{"compound": "KAgThS3 (potassium silver thorium sulfide)", "space_group": "Cmcm, No. 63", "method": "r2SCAN+rVV10", "total spin moment per formula unit [μB]": 0.00}
{"compound": "U3Ni3Sb4 (uranium nickel antimonide)", "space_group": "I-43d, No. 220", "method": "r2SCAN+rVV10", "total spin moment per formula unit [μB]": 0.00}
{"compound": "La2FeO4", "space_group": "I4/mmm", "method": "PBEsol", "remark": "other calculations of this phase find no net moment", "total spin moment per formula unit [μB]": 2.88}
{"compound": "FePd", "space_group": "R-3m", "method": "PBEsol", "total spin moment per formula unit [μB]": 3.21}
{"compound": "intermetallic Cs3AuSn4", "space_group": "R3m, No. 160", "method": "r2SCAN", "total spin moment per formula unit [μB]": 0.00}
{"compound": "Al2GeTe", "space_group": "I-42d", "method": "HSE06", "total spin moment per formula unit [μB]": 0.00}
{"compound": "Ba2TaMnO6 (barium tantalum manganese oxide)", "space_group": "Fm-3m, No. 225", "method": "PBEsol+U", "remark": "not the ground state", "total spin moment per formula unit [μB]": 4.0}
{"compound": "AgBe2AlTe4 (silver beryllium aluminum telluride)", "space_group": "I-4, No. 82", "method": "HSE06", "total spin moment per formula unit [μB]": 0.00}
{"compound": "Mn2Cu2N (manganese copper nitride)", "space_group": "P4/mmm, No. 123", "method": "r2SCAN", "remark": "another spin order may be lower", "total spin moment per formula unit [μB]": 7.39}
{"compound": "MoOCl4", "space_group": "I4", "method": "r2SCAN+rVV10", "total spin moment per formula unit [μB]": 0.00}
{"compound": "ErPd3S4", "space_group": "Pm-3n", "method": "r2SCAN", "remark": "4f moments left out", "total spin moment per formula unit [μB]": 0.00}
{"compound": "YWN2 (yttrium tungsten nitride)", "space_group": "Pnma, No. 62", "method": "r2SCAN", "total spin moment per formula unit [μB]": 0.00}
{"compound": "intermetallic MoNi6Rh2", "space_group": "Immm, No. 71", "method": "PBE", "total spin moment per formula unit [μB]": 0.00}
{"compound": "antiperovskite Sc3SnC", "method": "r2SCAN+rVV10", "total spin moment per formula unit [μB]": 0.00}
{"compound": "intermetallic PdTl2", "space_group": "Fm-3m, No. 225", "method": "r2SCAN", "total spin moment per formula unit [μB]": 0.00}
{"compound": "intermetallic ScTiAg4", "space_group": "P4/mmm, No. 123", "method": "PBEsol", "total spin moment per formula unit [μB]": 0.48}
{"compound": "perovskite europium titanate", "space_group": "Pm-3m, No. 221", "method": "PBE", "remark": "other calculations of this phase find no net moment", "total spin moment per formula unit [μB]": 6.98}
{"compound": "Ti5Te4 (titanium telluride)", "space_group": "I4/m, No. 87", "method": "r2SCAN", "total spin moment per formula unit [μB]": 0.00}
{"compound": "(NO2)H4F5", "space_group": "C2, No. 5", "method": "optB86b-vdW", "total spin moment per formula unit [μB]": 0.00}
{"compound": "TiSCl", "space_group": "Pmmn, No. 59", "method": "r2SCAN+rVV10", "total spin moment per formula unit [μB]": 0.00}
{"compound": "ScWC2", "space_group": "P63/mmc", "method": "r2SCAN", "total spin moment per formula unit [μB]": 0.00}
{"compound": "intermetallic Ta6W5Fe", "space_group": "Immm, No. 71", "method": "r2SCAN", "total spin moment per formula unit [μB]": 0.00}
{"compound": "PbSnS2 (lead tin sulfide)", "space_group": "Pmc2_1, No. 26", "method": "r2SCAN+rVV10", "total spin moment per formula unit [μB]": 0.00}
{"compound": "ScMn3B4O12", "space_group": "R32, No. 155", "method": "r2SCAN", "remark": "another spin order may be lower", "total spin moment per formula unit [μB]": 12.0}